First-principles data

V2AlB6 (P6/mmm) by r2SCAN meta-GGA => real part ε_1 of the complex permittivity for 633 nm light 0.84, absorptive part ε_2 of the complex permittivity for 633 nm light 24